crystal & space group & method & formation energy [eV per atom] \\
\hline
monoclinic W2Mn3Br12 & C2/m & r²SCAN+U+rVV10 & -0.92 \\